First-principles data

crystal & space group & case & theory & remark & defect formation energy E^f for a mid-gap Fermi level [eV] \\
\hline
K₃NbSe₄ & Pnma & niobium-site titanium, in the growth environment that most promotes this defect & r²SCAN+rVV10 with HSE06 band edges & further charges may be stable & -0.02 \\
AgCd₂InSe₄ & I-42m & indium-site tin, in the growth environment that most promotes this defect & r²SCAN+rVV10 with HSE06 band edges & - & 0.12 \\
BiAl₂S₄ & P4/nnc & hydrogen at an interstitial site, in the growth environment that most promotes this defect & r²SCAN with HSE06 band edges & - & 1.58 \\
ScAl7N8 & Cm & Zr on Sc's site, in the growth that favours it most & r²SCAN with HSE06 band edges & further charges may be stable & 0.39 \\
ordered ZnTe₀.₂Se₀.₈ & I-4m2 & tellurium vacancy, in the growth environment that most promotes this defect & r²SCAN with HSE06 band edges & - & 1.81 \\
BaY₂Si₂O₇F₂ & P-1 & silicon-site phosphorus, 2i site at (0.37, 0.75, 0.57), under the growth conditions most favorable for the defect & r²SCAN with HSE06 band edges & - & 0.20 \\
ullmannite-type BiIrSe & - & selenium-site bromine, in the growth environment that most promotes this defect & r²SCAN with HSE06 band edges & further charges may be stable & 1.20 \\
SrCa8As6 & R-3 & Sr on Ca's site, site 6c at 0 0 0.33, in the growth that favours it most & r²SCAN+rVV10 with HSE06 band edges & - & -0.08 \\